Simulation summary

According to HSE12s, CuZnAs [P6<sub>3</sub>mc, No. 186] has an elastic tensor component C<sub>44</sub> of 21.34 GPa, a ν<sub>H</sub> of 0.307, a polycrystalline P-wave velocity of 4.343 km/s, a transverse wave speed c<sub>T</sub> in a polycrystalline solid of 2.291 km/s and a Debye temperature from elastic constants of 289.7 K.

At the MACE-MPA-0 (machine-learned potential) level, FeMg<sub>6</sub>Ge<sub>2</sub> [P-62m, No. 189] shows an elastic tensor component C<sub>44</sub> of 29.55 GPa, a ν<sub>H</sub> of 0.275, a polycrystalline P-wave velocity of 5.044 km/s, a transverse wave speed c<sub>T</sub> in a polycrystalline solid of 2.812 km/s and a Debye temperature from elastic constants of 350.2 K.

At the PET-OMAD-S (machine-learned potential) level, Zn<sub>5</sub>Se<sub>3</sub>Te<sub>2</sub> [R3m, No. 160] shows an elastic tensor component C<sub>44</sub> of 20.89 GPa, a ν<sub>H</sub> of 0.310, a polycrystalline P-wave velocity of 3.997 km/s, a transverse wave speed c<sub>T</sub> in a polycrystalline solid of 2.096 km/s and a Debye temperature from elastic constants of 240.0 K.

At the MACE-MPA-0 (machine-learned potential) level, TaMoCo<sub>5</sub>Cu [P4/mmm, No. 123] shows an elastic tensor component C<sub>44</sub> of 130.5 GPa, a ν<sub>H</sub> of 0.292, a polycrystalline P-wave velocity of 5.843 km/s, a transverse wave speed c<sub>T</sub> in a polycrystalline solid of 3.166 km/s and a Debye temperature from elastic constants of 459.2 K.

At the PET-OMat-S (machine-learned potential) level, HgCuSSe [P3m1, No. 156] shows an elastic tensor component C<sub>44</sub> of 10.08 GPa, a ν<sub>H</sub> of 0.395, a polycrystalline P-wave velocity of 3.335 km/s, a transverse wave speed c<sub>T</sub> in a polycrystalline solid of 1.391 km/s and a Debye temperature from elastic constants of 163.3 K.

At the MACE-MPA-0 (machine-learned potential) level, Na<sub>2</sub>CdSnO<sub>4</sub> [I-4, No. 82] shows an elastic tensor component C<sub>44</sub> of 31.36 GPa, a ν<sub>H</sub> of 0.352, a polycrystalline P-wave velocity of 4.175 km/s, a transverse wave speed c<sub>T</sub> in a polycrystalline solid of 1.997 km/s and a Debye temperature from elastic constants of 262.2 K.

At the PET-MAD-S 1.6 (machine-learned potential) level, NaInHfF<sub>6</sub> [P312, No. 149] shows an elastic tensor component C<sub>44</sub> of 9.97 GPa, a ν<sub>H</sub> of 0.344, a polycrystalline P-wave velocity of 2.932 km/s, a transverse wave speed c<sub>T</sub> in a polycrystalline solid of 1.431 km/s and a Debye temperature from elastic constants of 181.4 K.

At the PET-OMat-S (machine-learned potential) level, Cu<sub>2</sub>InCoSe<sub>4</sub> [I-42m, No. 121] shows an elastic tensor component C<sub>44</sub> of 29.27 GPa, a ν<sub>H</sub> of 0.356, a polycrystalline P-wave velocity of 4.145 km/s, a transverse wave speed c<sub>T</sub> in a polycrystalline solid of 1.958 km/s and a Debye temperature from elastic constants of 230.6 K.

At the PET-OMat-S (machine-learned potential) level, ScPd<sub>2</sub>Al<sub>3</sub> [P6/mmm, No. 191] shows an elastic tensor component C<sub>44</sub> of 60.90 GPa, a ν<sub>H</sub> of 0.286, a polycrystalline P-wave velocity of 5.938 km/s, a transverse wave speed c<sub>T</sub> in a polycrystalline solid of 3.248 km/s and a Debye temperature from elastic constants of 419.9 K.

According to PET-OMAD-S (machine-learned potential), Rh<sub>3</sub>Si [I4/mcm, No. 140] has an elastic tensor component C<sub>44</sub> of 107.0 GPa, a ν<sub>H</sub> of 0.312, a polycrystalline P-wave velocity of 6.135 km/s, a transverse wave speed c<sub>T</sub> in a polycrystalline solid of 3.204 km/s and a Debye temperature from elastic constants of 452.6 K.

At the Stillinger-Weber (force field) level, Cd5HgSSe5 [R3] shows an elastic tensor component C<sub>44</sub> of 28.02 GPa, a ν<sub>H</sub> of 0.265, a polycrystalline P-wave velocity of 3.964 km/s, a transverse wave speed c<sub>T</sub> in a polycrystalline solid of 2.242 km/s and a Debye temperature from elastic constants of 246.7 K.

According to PET-OMat-S (machine-learned potential), Ba<sub>4</sub>Mg<sub>8</sub>SnBiAs<sub>6</sub> [I-42m, No. 121] has an elastic tensor component C<sub>44</sub> of 15.09 GPa, a ν<sub>H</sub> of 0.353, a polycrystalline P-wave velocity of 3.460 km/s, a transverse wave speed c<sub>T</sub> in a polycrystalline solid of 1.648 km/s and a Debye temperature from elastic constants of 183.8 K.

At the optB86b-vdW level, Re3Si [Fm-3m] shows an elastic tensor component C<sub>44</sub> of 42.43 GPa, a ν<sub>H</sub> of 0.436, a polycrystalline P-wave velocity of 4.706 km/s, a transverse wave speed c<sub>T</sub> in a polycrystalline solid of 1.583 km/s and a Debye temperature from elastic constants of 221.3 K.

At the SevenNet-l3i5 (machine-learned potential) level, Sr<sub>2</sub>HfPt<sub>4</sub>Ga<sub>3</sub> [P-4m2, No. 115] shows an elastic tensor component C<sub>44</sub> of 22.84 GPa, a ν<sub>H</sub> of 0.407, a polycrystalline P-wave velocity of 3.404 km/s, a transverse wave speed c<sub>T</sub> in a polycrystalline solid of 1.347 km/s and a Debye temperature from elastic constants of 165.1 K.

According to PET-OMat-S (machine-learned potential), Nb<sub>2</sub>Fe<sub>3</sub>Sn<sub>2</sub> [R3m, No. 160] has an elastic tensor component C<sub>44</sub> of 80.36 GPa, a ν<sub>H</sub> of 0.313, a polycrystalline P-wave velocity of 5.482 km/s, a transverse wave speed c<sub>T</sub> in a polycrystalline solid of 2.861 km/s and a Debye temperature from elastic constants of 378.3 K.

According to PET-MAD-S 1.6 (machine-learned potential), Li2HgPbTe4 [I-42m] has an elastic tensor component C<sub>44</sub> of 12.58 GPa, a maximum phonon frequency at Γ (simulation cell) of 351.5 1/cm, a ν<sub>H</sub> of 0.354, a polycrystalline P-wave velocity of 2.548 km/s, a transverse wave speed c<sub>T</sub> in a polycrystalline solid of 1.211 km/s and a Debye temperature from elastic constants of 125.6 K.